First-principles data

compound & space group & theory & mean Bader charge on vanadium atoms [e] & mean Bader charge on phosphorus atoms [e] & mean Bader charge on oxygen atoms [e] \\
\hline
VO(PO4) & P4/n & r2SCAN+rVV10 & 2.38 & 3.92 & -1.26 \\